We ran PBEsol on Hf2Sc3B4N3 [No. 186] and found that its magnetic moment is 0.00 μB/formula unit.

When rock-salt ZrO is calculated with r²SCAN, the magnetic moment is 0.00 μB/formula unit.